Calculated properties

Cu$_{5}$Sn$_{4}$ with Co substituted for 3 of the 15 Cu atoms was studied in DFT (r2SCAN), where its volume change on forming from the elements equals -8.16 %, its heat of formation equals -0.0365 eV/atom and its energy above competing phases equals 0.0095 eV/atom.
YCr$_{2}$Si$_{2}$ (space group I4/mmm) ((001) biaxial strain, ε = +2%) was studied in PBEsol+DMFT, where its electronic heat capacity coefficient γ equals 72.60 mJ/(mol K²).